Computed values

| crystal | space group | functional | energy of cohesion [eV/atom] | lab value |
|---|---|---|---|---|
| Hg7InS6Cl5 | P-1 | r²SCAN+rVV10 | 2.35 | - |
| celestine (SrSO₄) | - | DFT (r2SCAN) | 5.11 | - |
| orthorhombic GeS | Pnma | r²SCAN+rVV10 | 3.85 | cohesive energy 715 kJ/mol (heats of formation) |